Simulation summary

According to r²SCAN+rVV10 shifted to the HSE06 gap, HgUI$_6$ (space group P$\bar{1}$, triclinic) has a theoretical onset–gap separation (E$_{onset}$ − E$_{gap}$) of 0.15 eV, a direct-transition absorption onset at α = 10 × 10⁴ cm⁻¹ of 2.97 eV, an α at 589 nm (direct transitions only) of 0.00 per μm and a maximum theoretical PV efficiency for a 0.5-micrometer-thick absorber (direct absorption only) of 13.9 %.
According to r²SCAN shifted to the HSE06 gap + SOC, Sr$_2$ZnBiAs (space group P2$_1$/m, monoclinic) has a theoretical onset–gap separation (E$_{onset}$ − E$_{gap}$) of 0.00 eV, a direct-transition absorption onset at α = 10 × 10⁴ cm⁻¹ of 1.54 eV, an α at 589 nm (direct transitions only) of 31 per μm and a maximum theoretical PV efficiency for a 0.5-micrometer-thick absorber (direct absorption only) of 14.3 %.
According to r²SCAN shifted to the HSE06 gap, Cs3Rb2OsO6 (space group C2/m) has a theoretical onset–gap separation (E$_{onset}$ − E$_{gap}$) of 0.08 eV, a direct-transition absorption onset at α = 10 × 10⁴ cm⁻¹ of 1.44 eV, an α at 589 nm (direct transitions only) of 0.00 per μm and a maximum theoretical PV efficiency for a 0.5-micrometer-thick absorber (direct absorption only) of 14.3 %.
According to r²SCAN+rVV10 shifted to the HSE06 gap, SrLaAgSe2S (space group Cmcm) has a theoretical onset–gap separation (E$_{onset}$ − E$_{gap}$) of 0.54 eV, a direct-transition absorption onset at α = 10 × 10⁴ cm⁻¹ of 3.38 eV, an α at 589 nm (direct transitions only) of 0.00 per μm and a maximum theoretical PV efficiency for a 0.5-micrometer-thick absorber (direct absorption only) of 5.4 %.
According to r²SCAN+rVV10 shifted to the HSE06 gap, Cs2Co2PdSe4 (space group Fmmm) has a theoretical onset–gap separation (E$_{onset}$ − E$_{gap}$) of 0.16 eV, a direct-transition absorption onset at α = 10 × 10⁴ cm⁻¹ of 2.15 eV, an α at 589 nm (direct transitions only) of 6.3 per μm and a maximum theoretical PV efficiency for a 0.5-micrometer-thick absorber (direct absorption only) of 20.5 %.
At the r²SCAN+rVV10 shifted to the HSE06 gap level, ZrGeTe$_3$Se (space group Cmc2$_1$, orthorhombic) shows a theoretical onset–gap separation (E$_{onset}$ − E$_{gap}$) of 0.41 eV, a direct-transition absorption onset at α = 10 × 10⁴ cm⁻¹ of 2.02 eV, an α at 589 nm (direct transitions only) of 12 per μm and a maximum theoretical PV efficiency for a 0.5-micrometer-thick absorber (direct absorption only) of 21.3 %.
According to r²SCAN shifted to the HSE06 gap, Ac$_2$MgMnS$_5$ (space group Cmc2$_1$, orthorhombic) has a theoretical onset–gap separation (E$_{onset}$ − E$_{gap}$) of 0.97 eV, a direct-transition absorption onset at α = 10 × 10⁴ cm⁻¹ of 3.80 eV, an α at 589 nm (direct transitions only) of 0.00 per μm and a maximum theoretical PV efficiency for a 0.5-micrometer-thick absorber (direct absorption only) of 4.4 %.
At the r²SCAN shifted to the HSE06 gap level, Li$_9$CrN$_5$ (space group P$\bar{1}$, triclinic) shows a theoretical onset–gap separation (E$_{onset}$ − E$_{gap}$) of 0.05 eV, a direct-transition absorption onset at α = 10 × 10⁴ cm⁻¹ of 2.48 eV, an α at 589 nm (direct transitions only) of 0.00 per μm and a maximum theoretical PV efficiency for a 0.5-micrometer-thick absorber (direct absorption only) of 16.1 %.
At the r²SCAN shifted to the HSE06 gap level, Li$_2$TlIO$_6$ (space group R3, rhombohedral) shows a theoretical onset–gap separation (E$_{onset}$ − E$_{gap}$) of 0.58 eV, a direct-transition absorption onset at α = 10 × 10⁴ cm⁻¹ of 3.75 eV, an α at 589 nm (direct transitions only) of 0.00 per μm and a maximum theoretical PV efficiency for a 0.5-micrometer-thick absorber (direct absorption only) of 5.3 %.
According to r²SCAN+U+rVV10 shifted to the HSE06 gap, TiOF (space group Pmmn, orthorhombic) has a theoretical onset–gap separation (E$_{onset}$ − E$_{gap}$) of 0.82 eV, an α at 589 nm (direct transitions only) of 0.00 per μm and a maximum theoretical PV efficiency for a 0.5-micrometer-thick absorber (direct absorption only) of 5.4 %.
At the r²SCAN+rVV10 shifted to the HSE06 gap level, Ag$_3$TaTe$_2$Se$_2$ (space group Cmm2, orthorhombic) shows a theoretical onset–gap separation (E$_{onset}$ − E$_{gap}$) of 0.54 eV, a direct-transition absorption onset at α = 10 × 10⁴ cm⁻¹ of 2.82 eV, an α at 589 nm (direct transitions only) of 0.00 per μm and a maximum theoretical PV efficiency for a 0.5-micrometer-thick absorber (direct absorption only) of 9.2 %.
According to r²SCAN+U+rVV10 shifted to the HSE06 gap, InVBr$_3$ (space group Pnma, orthorhombic) has a theoretical onset–gap separation (E$_{onset}$ − E$_{gap}$) of 0.31 eV, a direct-transition absorption onset at α = 10 × 10⁴ cm⁻¹ of 3.45 eV, an α at 589 nm (direct transitions only) of 0.00 per μm and a maximum theoretical PV efficiency for a 0.5-micrometer-thick absorber (direct absorption only) of 10.4 %.
According to r²SCAN shifted to the HSE06 gap, LaAuOTe (space group P4/nmm, tetragonal) has a theoretical onset–gap separation (E$_{onset}$ − E$_{gap}$) of 0.08 eV, a direct-transition absorption onset at α = 10 × 10⁴ cm⁻¹ of 2.46 eV, an α at 589 nm (direct transitions only) of 3.0 per μm and a maximum theoretical PV efficiency for a 0.5-micrometer-thick absorber (direct absorption only) of 26.4 %.
According to r²SCAN shifted to the HSE06 gap, YCuO3 (space group Pnma) has a theoretical onset–gap separation (E$_{onset}$ − E$_{gap}$) of 0.20 eV, a direct-transition absorption onset at α = 10 × 10⁴ cm⁻¹ of 2.02 eV, an α at 589 nm (direct transitions only) of 14 per μm and a maximum theoretical PV efficiency for a 0.5-micrometer-thick absorber (direct absorption only) of 24.0 %.
According to r²SCAN+rVV10 shifted to the HSE06 gap, Cs5USe5 (space group C2/m, no. 12) has a theoretical onset–gap separation (E$_{onset}$ − E$_{gap}$) of 0.04 eV, a direct-transition absorption onset at α = 10 × 10⁴ cm⁻¹ of 1.98 eV, an α at 589 nm (direct transitions only) of 13 per μm and a maximum theoretical PV efficiency for a 0.5-micrometer-thick absorber (direct absorption only) of 25.9 %.
At the r²SCAN+rVV10 shifted to the HSE06 gap level, Sb$_2$TeS$_2$ (space group R$\bar{3}$m, rhombohedral) shows a theoretical onset–gap separation (E$_{onset}$ − E$_{gap}$) of 0.10 eV, a direct-transition absorption onset at α = 10 × 10⁴ cm⁻¹ of 1.58 eV, an α at 589 nm (direct transitions only) of 61 per μm and a maximum theoretical PV efficiency for a 0.5-micrometer-thick absorber (direct absorption only) of 29.5 %.